Computed values

compound  space group  method  remark  result
tetragonal LaFeGe3  I4mm  r²SCAN+SOC  -  unit-cell volume 187.7 Å³; number of formula units Z 2
tetragonal Co2Pt  I41/amd  PET-OMat-S (machine-learned potential)  -  unit cell volume 301.7 Å³; number of formula units Z 8
orthorhombic BaSrZnF6  Imm2  PET-MAD-S 1.6 (machine-learned potential)  -  volume of the conventional unit cell (18 atoms) 274.3 Å³
tetragonal Ag2ZnGeSe4  I-42m  HSE12s  -  unit cell volume (Z = 2) 402.5 Å³
triclinic LiV2F10·2H2O  P1  r²SCAN+U+rVV10  -  unit-cell volume (19 atoms) 196.7 Å³; volume per atom 10.35 Å³
tetragonal BaAg2GeS4  I-42m  r²SCAN+rVV10  -  conventional cell volume 371.5 Å³; number of formula units Z 2
NaBiTe2  R3m  PET-OMat-S (machine-learned potential)  doubtful: it relaxed to a cell whose proportions differ from the given one's by over 8%  conventional cell volume (hexagonal axes) 525.4 Å³; number of atoms in the cell 12; volume per atom 43.78 Å³
BP  Fm-3m  PBE  -  unit cell volume (Z = 4) 80.48 Å³
trigonal AgI  P3m1  r²SCAN+rVV10  -  unit cell volume 126.1 Å³; number of atoms in the cell 4
Sc2Ni9Sn  P4/mmm  r2SCAN  -  unit cell volume 149.3 Å³; number of atoms in the cell 12
ThSe  Pm-3m  PET-MAD-S 1.6 (machine-learned potential)  -  unit cell volume 48.67 Å³; number of atoms in the cell 2
rhombohedral Sn4HgSeTe4  R3m  PBEsol  -  unit cell volume (hexagonal axes, 30 atoms) 876.1 Å³
hexagonal BaAg3Ga2  P6/mmm  r2SCAN  -  unit-cell volume 132.5 Å³; number of atoms in the cell 6
monoclinic La4N3F3  P2/m  PET-MAD-S 1.6 (machine-learned potential)  -  conventional cell volume (10 atoms) 174.9 Å³; volume per atom 17.49 Å³
rhombohedral W2Mn3Co  R-3m  r2SCAN  -  volume of the conventional unit cell (hexagonal axes) 229.3 Å³; number of formula units Z 3
Sc7Co2S2  Imm2  r2SCAN  -  cell volume V (Z = 2) 405.3 Å³
LaSe2  P21/c  r2SCAN  -  conventional cell volume (Z = 4) 316.2 Å³
Y4CO3  P2/c  r2SCAN  -  cell volume (16 atoms) 232.2 Å³; volume per atom 14.51 Å³
CuHf2Sb3  P-4m2  r²SCAN-L  -  unit cell volume 130.9 Å³; number of formula units Z 1; volume per atom 21.81 Å³
orthorhombic Ag2PbSiS4  Aem2  PBEsol  -  cell volume 723.1 Å³; number of formula units Z 4
Hf3Ti2In3  P63/mcm  PET-OMat-S (machine-learned potential)  -  cell volume V (Z = 2) 334.8 Å³
tetragonal Sr2YPd4Sn3  P-4m2  r2SCAN  -  cell volume V 240.3 Å³; number of formula units Z 1
Nb6NiBi2  P-62m  PET-OMat-S (machine-learned potential)  -  conventional cell volume 177.0 Å³; number of atoms in the cell 9; volume per atom 19.67 Å³
rhombohedral CdAlAsS  R3m  MACE-MPA-0+D3(BJ) (machine-learned potential)  -  cell volume V (hexagonal axes, Z = 3) 285.9 Å³; volume per atom 23.83 Å³